Calculated properties

Within a learned potential, harmonic, at constant volume, on a structure that the potential relaxed and DFT didn't, Au3MgLi2 in #164 (element: Au) is found to have a harmonic vibrational heat capacity at T = 298 K using a machine-learning force field (MLFF) of 135.0 J/(mol K).